Computed values

crystal  space group  functional  remark  result
α′-NaV<sub>2</sub>O<sub>5</sub>  -  r2SCAN+U  -  largest site-resolved magnetic moment 0.39 μB; magnetization 0.00 T; energy gain of the FM state over the most stable alternative spin configuration -8 meV per magnetic atom
Ce<sub>8</sub>BiTh<sub>3</sub>O<sub>24</sub>  P3m1  r2SCAN  the magnetic order is undecided  largest site-resolved magnetic moment 0.14 μB; magnetization 0.02 T
europium(III) oxybromide  P4/nmm  r2SCAN+rVV10  the magnetic order is undecided  largest site-resolved magnetic moment 5.99 μB; magnetization 1.14 T; Fermi-level spin polarization magnitude 100 %; energy gain of the FM state over the most stable alternative spin configuration 1 meV per magnetic atom
Ca15Eu(O2)16  Cm  r2SCAN  the magnetic order is undecided  largest site-resolved magnetic moment 6.66 μB; magnetization 0.14 T; energy gain of the FM state over the most stable alternative spin configuration 0.0 meV per magnetic atom
Co<sub>6</sub>GeSi  Pmmn  r2SCAN  -  largest site-resolved magnetic moment 1.84 μB; magnetization 1.14 T; Fermi-level spin polarization magnitude 52 %; energy gain of the FM state over the most stable alternative spin configuration 89 meV per magnetic atom
iron(III) titanate  C2/m  r2SCAN+U  -  largest site-resolved magnetic moment 3.94 μB; magnetization 0.00 T; energy gain of the FM state over the most stable alternative spin configuration -181.5 meV per magnetic atom
Co2IrO4  P-3m1  r2SCAN+U  the magnetic order is undecided  largest site-resolved magnetic moment 2.42 μB; magnetization 0.00 T; Fermi-level spin polarization magnitude 0.00 %
Rh<sub>2</sub>Nb<sub>4</sub>O<sub>15</sub>  C2/c  r2SCAN  -  largest site-resolved magnetic moment 0.64 μB; magnetization 0.00 T; energy gain of the FM state over the most stable alternative spin configuration -82 meV per magnetic atom